Simulation summary

GGA-PBEsol gives ZrCoH3 [Cmcm] a conventional cell volume (Z = 4) of 152.6 Å³.

r²SCAN+rVV10 predicts that Sc2GeSe [R-3m] has a unit cell volume (hexagonal axes) of 248.0 Å³ and a number of atoms in the cell of 12.

r²SCAN+rVV10 gives MgBi2 [C2/m] a volume of the conventional unit cell (12 atoms) of 347.9 Å³.

r²SCAN gives CuPO3 [R-3] a cell volume (hexagonal axes) of 1382 Å³ and a number of formula units Z of 18.